tetragonal Hf2OCl5 (space group I4/mmm); r²SCAN; cell volume V 437.2 Å³; number of atoms in the cell 16; volume per atom 27.33 Å³
trigonal Co2PtS3 (space group P-3m1); r²SCAN+rVV10; cell volume V 732.5 Å³; number of atoms in the cell 48
trigonal MgCdSSe (space group P3m1); GGA-PBEsol; cell volume V 101.4 Å³; number of formula units Z 1
monoclinic MgRu2Te5 (space group P2_1); r²SCAN+rVV10; cell volume V 1950 Å³; number of formula units Z 10; volume per atom 24.38 Å³
rhombohedral SrSnS3 (space group R-3); r²SCAN+rVV10; cell volume V (hexagonal axes, Z = 6) 769.8 Å³
VWCN (space group Pmm2); GGA-PBEsol; cell volume V 37.70 Å³; number of atoms in the cell 4
CuZnO2 (space group P3m1); SevenNet-l3i5 (machine-learned potential); cell volume V (4 atoms) 48.29 Å³
cubic NiPd (space group Pm-3m); r²SCAN; cell volume V (Z = 1) 25.92 Å³
Y2Cu4SnGe3 (space group P-4m2); r²SCAN; cell volume V (10 atoms) 176.2 Å³
cubic Sr2AlSbO6 (space group Fm-3m); HSE; cell volume V (40 atoms) 467.2 Å³
Ti2InC (space group P63/mmc); vdW-DF3-opt2; cell volume V (8 atoms) 118.8 Å³
monoclinic ZnCdS4 (space group P2_1/c); SCAN+rVV10; cell volume V 228.1 Å³; number of formula units Z 2
tetragonal HfSnO4 (space group I4_1/amd); MACE-MPA-0+D3(BJ) (machine-learned potential); cell volume V (Z = 4) 317.2 Å³
cubic Ta3Hg (space group Pm-3m); GGA-PBEsol; cell volume V (4 atoms) 71.53 Å³
orthorhombic Sr4Al5Zn (space group Amm2); r²SCAN; cell volume V (Z = 2) 589.9 Å³
NbWO5 (space group I4mm); MACE-MPA-0 (machine-learned potential); cell volume V (14 atoms) 268.6 Å³
tetragonal SrGa2Bi (space group P4/mmm); r²SCAN; cell volume V 105.6 Å³; number of formula units Z 1
PbSiO3 (space group P2/c); r²SCAN; cell volume V 898.2 Å³; number of formula units Z 12
hexagonal HfNb2 (space group P-62m); GGA-PBEsol; cell volume V (Z = 2) 114.2 Å³; volume per atom 19.04 Å³
La2GaAl5 (space group Amm2); HSE12s; cell volume V 355.5 Å³; number of atoms in the cell 16
rhombohedral TiBi2AlO6 (space group R3); GGA-PBEsol; cell volume V (hexagonal axes, Z = 3) 348.0 Å³
tetragonal YNbSi (space group P4/nmm); GGA-PBEsol; cell volume V (Z = 2) 121.1 Å³; volume per atom 20.19 Å³
Au4ZnGe (space group Fddd); GGA-PBEsol; cell volume V 833.0 Å³; number of formula units Z 8
tetragonal Mg2Cd2TeSe3 (space group P-4m2); r²SCAN+rVV10; cell volume V 228.9 Å³; number of formula units Z 1
hexagonal VNi5 (space group P-62m); GGA-PBEsol; cell volume V 63.70 Å³; number of formula units Z 1; volume per atom 10.62 Å³
monoclinic KFeHfS3 (space group P2_1/m); r²SCAN; cell volume V 266.6 Å³; number of atoms in the cell 12
perovskite KCuF3 (space group I4/mcm); r²SCAN; cell volume V (20 atoms) 265.4 Å³; volume per atom 13.27 Å³
monoclinic MoNbCN (space group C2/m); MACE-MPA-0 (machine-learned potential); cell volume V 173.8 Å³; number of atoms in the cell 16; volume per atom 10.86 Å³
rhombohedral Ga3AlP3Sb (space group R3m); PET-OMAD-S (machine-learned potential); cell volume V (hexagonal axes) 530.5 Å³; number of atoms in the cell 24
monoclinic Ag2In2Zr2TeSe5 (space group Pm); r²SCAN; cell volume V 319.6 Å³; number of formula units Z 1; volume per atom 26.64 Å³
tetragonal NaAgPdH4 (space group P4_2/mmc); GGA-PBE; cell volume V 164.6 Å³; number of formula units Z 2
hexagonal La4P3Te (space group P6_3/mmc); r²SCAN+rVV10; cell volume V (Z = 2) 466.9 Å³